DFT results

PBEsol run on ScAlN2 in P4/mmm finished: cell volume = 39.71 Å³, number of atoms in the cell = 4
PBEsol run on Ca3LaAl8 in P3m1 finished: unit cell volume (12 atoms) = 254.0 Å³, volume per atom = 21.16 Å³